r2SCAN meta-GGA predicts that orthorhombic perovskite BaPbO3 (remark: has imaginary modes; may be too low, without LO-TO splitting) has a largest phonon frequency in the Brillouin zone of 625 cm⁻¹.
r²SCAN+U predicts that CuMn2(PO4)2 [P-1] has a largest phonon frequency in the Brillouin zone of 1155 cm⁻¹, a highest zone-centre LO frequency of 1143 cm⁻¹, an arithmetic mean of the phonon frequencies of 456 cm⁻¹, a Debye temperature Θ_D based on the mean phonon frequency ⟨ω⟩ of 876 K, a largest gap in the phonon spectrum of 286 cm⁻¹ and a zero-point vibrational energy of 84.9 meV per atom.
r2SCAN meta-GGA predicts that orthorhombic Y2W3O12 has a largest phonon frequency in the Brillouin zone of 1019 cm⁻¹, an arithmetic mean of the phonon frequencies of 366 cm⁻¹, a Debye temperature Θ_D based on the mean phonon frequency ⟨ω⟩ of 702 K, a largest gap in the phonon spectrum of 466 cm⁻¹, a zero-point vibrational energy of 68.0 meV per atom and a c_v at 298 K of 0.347 J/(g K).
r2SCAN meta-GGA predicts that CuRhSnSe4 [Imma] has a largest phonon frequency in the Brillouin zone of 253 cm⁻¹, an arithmetic mean of the phonon frequencies of 158 cm⁻¹, a Debye temperature Θ_D based on the mean phonon frequency ⟨ω⟩ of 303 K, a largest gap in the phonon spectrum of 0 cm⁻¹, a zero-point vibrational energy of 29.4 meV per atom and a c_v at 298 K of 0.275 J/(g K).
r2SCAN meta-GGA predicts that TiMnNiAl [F-43m] (remark: may be too low, without LO-TO splitting) has a largest phonon frequency in the Brillouin zone of 407 cm⁻¹.
r²SCAN+rVV10 predicts that K5CuAs2 [P63/mmc] (remark: has imaginary modes) has a largest phonon frequency in the Brillouin zone of 287 cm⁻¹.
r²SCAN+rVV10 gives AlPSe4 [I222] a largest phonon frequency in the Brillouin zone of 493 cm⁻¹, a highest zone-centre LO frequency of 473 cm⁻¹, an arithmetic mean of the phonon frequencies of 205 cm⁻¹, a Debye temperature Θ_D based on the mean phonon frequency ⟨ω⟩ of 393 K, a largest gap in the phonon spectrum of 62 cm⁻¹ and a zero-point vibrational energy of 38.1 meV per atom.
r2SCAN meta-GGA gives CdSeO4 [Pmn21] a largest phonon frequency in the Brillouin zone of 951 cm⁻¹, a highest zone-centre LO frequency of 950 cm⁻¹, an arithmetic mean of the phonon frequencies of 370 cm⁻¹, a Debye temperature Θ_D based on the mean phonon frequency ⟨ω⟩ of 710 K, a largest gap in the phonon spectrum of 293 cm⁻¹ and a zero-point vibrational energy of 68.8 meV per atom.